First-principles data

PbTe (P63/mmc); r2SCAN+rVV10; energy spacing of the two uppermost valence bands: 1.20 eV